Simulation summary

At the r2SCAN+rVV10 with HSE06 band edges level, Pna21 BiInO3(100) on P21/c Ca3WO6(010) shows a ΔE_v (BiInO3 relative to Ca3WO6) of 1.01 eV.
At the r2SCAN shifted to the HSE06 gap level, Ca2CoH5 [I4mm] shows a long-wavelength index of refraction of 2.46, a high-frequency dielectric constant ε_∞ of 6.04, a refractive index at 589 nm of 2.62, an optical birefringence (λ → ∞) of 0.394, a 589 nm birefringence of 0.469 and a threshold energy for direct absorption of 1 per micrometer of 1.47 eV.
At the r²SCAN level, CaMgAuGa [#38] shows a Fermi-level density of states g(E_F) in the presence of SOC of 0.36 per eV per atom.
At the GGA-PBEsol level, SrOF [#12] shows a lowest optical-branch frequency at the BZ center (negative for an imaginary mode) of 92.61 1/cm, a mean clamped-ion dielectric constant of 2.679 and a mean long-wavelength refractive index of 1.637.
At the r²SCAN level, La4IrGe3 [#25] shows a saturation magnetization of 0.046 T and a degree of spin polarisation at the Fermi energy of 10 %.
According to r²SCAN, Sc12Cu6Sn [#204] has a Fermi-level density of states g(E_F) in the presence of SOC of 0.88 per eV per atom.
At the r²SCAN level, MoFeGe [#216] (at 300 K) shows a phonon frequency below which 50% of the heat is carried for a grain size of 100 nm of 151 1/cm and a phonon frequency below which 90% of the heat is carried for a grain size of 100 nm of 233 1/cm.
According to r²SCAN, a (10-11)-oriented surface of Zr3Ru4In [#166] (top layer a half-occupied layer of In, then Ru) has an outward displacement of the outermost In atoms relative to the slab centre of -0.03 Å.
According to r²SCAN, KGd2CuSe4 [#63] has a shear modulus G of 27 GPa and an E of 68 GPa.
According to PBEsol+DMFT, Hf5NiSb3 [#193] has a largest paramagnetic-state d-shell local moment at long times of 0.066 μB and an instantaneous d-shell moment (maximum over sites) of 1.063 μB.
According to r2SCAN+rVV10 with HSE06 band edges, C2/m TiO(001) on P-1 In4Sn3O12(001) (remark: this method failed a lab check: a barrier's change between two metals on one substrate) has an electron Schottky barrier of -0.91 eV and a hole Schottky barrier of 3.69 eV.
According to r2SCAN+rVV10, MgInGaSe4 [#82] (at 300 K) has a lattice thermal conductivity along the a axis of 5.0 W m⁻¹ K⁻¹, a b-direction phonon thermal conductivity k_ph of 5.0 W m⁻¹ K⁻¹ and a lattice thermal conductivity along the c axis of 5.8 W m⁻¹ K⁻¹.
At the HSE level, SrDyAl3O7 [Cmm2] (remark: 4f levels left out) shows a calculated E_g (direct) of 6.13 eV.
According to GGA-PBEsol, BaLaN [P4/nmm] has an E_f of -0.82 eV atom⁻¹.
According to r²SCAN, Ni2Pd6Ag [#187] has an ω_p of 5.11 eV, a r.m.s. Fermi speed of 4.94 ×10⁵ m/s, a figure of merit ρ_0λ of 10.3 ×10⁻¹⁶ Ω m², a ħω_p,min of 2.14 eV, a maximum plasma frequency of 6.07 eV and a ρλ product along the best axis of 7.27 ×10⁻¹⁶ Ω m².
At the LAK level, Ag2CdSiS3Te [#8] (+2.4% biaxial strain in the (001) plane) shows a hole effective mass (harmonic mean over directions) of 0.902 m_e, an E(ε) − E(0) of 4.935 meV atom⁻¹ and an avg. in-plane stress (+ = tension) of 1.252 GPa.
According to PBEsol+SOC, Ca4GaP [#123] has a calculated bandgap energy of 0.00 eV.
At the r²SCAN level, Pd5AuGa6 [#65] shows a ρ × λ (worst axis) of 11.6 ×10⁻¹⁶ Ω m².
At the HSE06 with spin–orbit coupling level, free carriers (electrons) in half-Heusler NbRuSb shows a S at carrier concentration 1e+18 cm⁻³ and T = 600 K of -536 μV/K, a S at carrier concentration 1e+19 cm⁻³ and T = 600 K of -340 μV/K, a S at carrier concentration 1e+20 cm⁻³ and T = 600 K of -160 μV/K and a S at carrier concentration 1e+21 cm⁻³ and T = 600 K of -73 μV/K.
According to HSE, SrCu2SiSe4 [I222] has a high-frequency dielectric constant ε_∞ of 6.29, a refractive index of 2.51, a linear birefringence of 0.174, a reflectance in the transparent region below the gap of 0.185 and a clamped-ion polarisability of 28.7 Å³ per formula unit.
According to r²SCAN, SrMgInGe2 [#119] has an unscreened free-carrier plasma energy ħω_p of 4.53 eV, a lowest of the three principal unscreened plasma energies of 3.03 eV, an energy of the lowest plasmon mode of 12.74 eV, a solar absorptance at zero transmittance of 48 %, a visible transmittance T_vis at a film thickness of 10 nm of 24 % and a spectral width of the hyperbolic regime of 0.00 eV.
According to r2SCAN with spin–orbit coupling, free holes in PrPt2 [#227] (remark: The undoped crystal's own electrons and holes change the coefficient by 10 μV/K or more up to 10²¹ per cm³ at 300 K, up to 10²¹ at 600 K and up to 10²¹ at 900 K, and the second set's often at heavier doping and lower temperature too. Those values hang on the overlap, and on giving electrons and holes the same relaxation time) has a peak relaxation-time-normalized power factor at 300 K of 8.1 ×10¹⁰ W/(m K² s), a peak relaxation-time-normalized power factor at 600 K of 23 ×10¹⁰ W/(m K² s) and a peak relaxation-time-normalized power factor at 900 K of 31 ×10¹⁰ W/(m K² s).
According to PET-OMat-S (machine-learned potential), TiPdCuIn [#216] has a G_VRH of 32.05 GPa, an E_VRH of 88.68 GPa, an elastic modulus C11 of 139.0 GPa, an elastic modulus C12 of 120.6 GPa, an elastic modulus C44 of 68.80 GPa and a Poisson's ratio (Voigt–Reuss–Hill average) of 0.383.
At the r2SCAN with spin–orbit coupling level, TaPtS5 [Cmcm] (remark: The undoped crystal's own electrons and holes change the coefficient by 10 μV/K or more up to 10²⁰ per cm³ at 300 K, up to 10²¹ at 600 K and up to 10²¹ at 900 K, and the second set's often at heavier doping and lower temperature too. Those values hang on the overlap, and on giving electrons and holes the same relaxation time. r2SCAN can close a real gap. HSE06 gives these bands no gap) shows an intrinsic electrical conductivity in the c direction divided by the relaxation time at 300 K of 87 ×10¹⁸ per Ω m s, an intrinsic electrical conductivity in the c direction divided by the relaxation time at 600 K of 91 ×10¹⁸ per Ω m s and an intrinsic electrical conductivity in the c direction divided by the relaxation time at 900 K of 95 ×10¹⁸ per Ω m s.
According to r²SCAN, lead tetraborate [#31] has a Pb phonon band center of 77 1/cm, a B phonon band center of 832 1/cm and an O phonon band center of 594 1/cm.
According to GGA-PBEsol, KAlTe2 [#84] (-3% biaxial strain in the (001) plane) has a hole effective mass (harmonic mean over directions) of 0.817 m_e, an E(ε) − E(0) of 4.821 meV atom⁻¹ and an avg. in-plane stress (+ = tension) of -0.504 GPa.
At the r2SCAN with spin–orbit coupling level, holes in CsAu(NH3) [C2/c] (remark: The undoped crystal's own electrons and holes change the coefficient by 10 μV/K or more up to 10¹⁸ per cm³ at 900 K, and the second set's often at heavier doping and lower temperature too. Those values hang on the gap, and on giving electrons and holes the same relaxation time. r2SCAN usually makes a gap too narrow. HSE06 gives these bands a gap of 1.08 eV) shows a S at carrier concentration 1e+18 cm⁻³ and T = 600 K of 585 μV/K, a S at carrier concentration 1e+19 cm⁻³ and T = 600 K of 387 μV/K, a S at carrier concentration 1e+20 cm⁻³ and T = 600 K of 191 μV/K and a S at carrier concentration 1e+21 cm⁻³ and T = 600 K of 50 μV/K.
At the r²SCAN level, RbNaTiF6 [#149] shows an average Bader volume per Rb atom of 27.6 Å^3, an average Bader volume per Na atom of 8.2 Å^3, an average Bader volume per Ti atom of 6.5 Å^3 and an average Bader volume per F atom of 17.3 Å^3.
At the r2SCAN+U shifted to the HSE06 gap level, KLi3Mn4F12 [Im-3] shows a threshold energy for direct absorption of 10 per micrometer of 6.99 eV, an absorption coefficient at 589 nm from direct transitions of 0.00 per μm and an ideal solar cell efficiency for a 0.5 μm thick absorber with direct absorption only of 0.0 %.
According to r2SCAN+rVV10, NaIn3I8 [#12] has an average Bader volume per Na atom of 10.1 Å^3, an average Bader volume per In atom of 25.9 Å^3 and an average Bader volume per I atom of 53.1 Å^3.
According to r²SCAN, Pr3AsO6 [#7] (no spin) has an average volume per atom of 16.0 Å3/atom.
At the r²SCAN level, Nb3As [#86] shows a Nb 4d orbital occupancy per atom of 4.3, a Nb 4d-band center vs. E_F (occupied states) of -2.22 eV, an As 4s orbital occupancy per atom of 1.4, an As 4s-band center vs. E_F (occupied states) of -12.56 eV, an As 4p orbital occupancy per atom of 3.5 and an As 4p-band center vs. E_F (occupied states) of -4.87 eV.